Calculated properties

r²SCAN run on LiNb3Rh4Bi4 (space group I-42m) finished: volume = 20.6 Å^3/atom
r²SCAN+U+rVV10 run on FeLiKBr5 (space group C2/c) finished: hole effective mass at 9° from [101] = 2.2 m0, hole effective mass at 7° from [10−1] = 11 m0, b-axis hole effective mass = 18 m0
r²SCAN+rVV10 run on InH2 (space group P1) finished: volume = 17.7 Å^3/atom
HSE06 run on CdCa2Cs3F9 (space group P-3m1) finished: calculated energy gap = 7.83 eV